Computed values

formula	space group	theory	energy of formation [eV per atom]	expt.
La₂Cu₄InGa₃	P4̄m2	r²SCAN	-0.5	-
C4H10N10O8P2Zn3	C2/c	r2SCAN+rVV10	-0.9	-
pyrochlore AlF₃	-	r²SCAN	-3.9	AlF3 (R-3c): formation enthalpy -356.3 kcal/mol (298 K)
BaP	C2/m	r2SCAN+rVV10	-1.2	-
Pt8Pd2ZnHg	I4/mmm	GGA-PBEsol	-0.1	-
zero-dimensional perovskite Cs4PbBr6	R-3c	vdW-DF2	-1.7	-
Cs₄GeSiAs₄	I222	r²SCAN	-0.6	-
Hf3NbS8	R-3m	r2SCAN+rVV10	-1.6	-
C10H16MgO14	P2/m	r2SCAN+rVV10	-1.0	-
CuMoF₆	I4/mmm	r2SCAN+U	-2.4	-
Mn₂IrAl	Pnma	r²SCAN	-0.6	-
α-N	Pa3̄	r2SCAN+rVV10	0.0	-